First-principles data

Au2CdSiSe4 in I-42m by HSE -> heat of formation -0.31 eV/atom
HfZrNi in Ima2, #46 by r²SCAN -> plasma energy ħω_p 2.40 eV, Fermi velocity vF (rms) 2.13 ×10⁵ m/s, product of resistivity and mean free path 20.1 ×10⁻¹⁶ Ω m², minimum unscreened plasma frequency 2.31 eV, max. plasma freq. 2.54 eV, ρλ product along the best axis 18.4 ×10⁻¹⁶ Ω m²
CaCuSn3 (010) surface in Cmmm, #65, top layer 2 Sn, then Cu by r²SCAN -> average surface stress (fxx + fyy)/2 (positive in tension) 2.8 N/m
RhTaO4 in I4_1md, #109 by r²SCAN -> ab-plane hole mass 1.7 m_e, mh* (∥ c) 1.5 m_e
CuTi2O2(PO4)2 in P2_1/c, #14 by r2SCAN+U -> Néel temperature 0.59 K, mean-field ordering temperature 1.3 K, Curie–Weiss temperature -0.97 K, bandwidth of spin-wave excitations 0.76 meV, spin-wave velocity along the fastest direction 0.37 km/s
YSc5Ag4 in P4/mmm by r²SCAN -> plasma energy ħω_p 3.45 eV, Fermi velocity vF (rms) 3.51 ×10⁵ m/s, product of resistivity and mean free path 15.8 ×10⁻¹⁶ Ω m², minimum unscreened plasma frequency 1.47 eV, max. plasma freq. 4.09 eV, ρλ product along the best axis 11.5 ×10⁻¹⁶ Ω m²
Bi2OS2 in P4/nmm, #129 by r2SCAN+rVV10 -> heat of formation -0.79 eV/atom
LiSnN in C2/m by r2SCAN+rVV10 -> perceptual lightness L* 63, CIELAB a* 3, CIELAB b* -2, C* value in CIELAB color space 3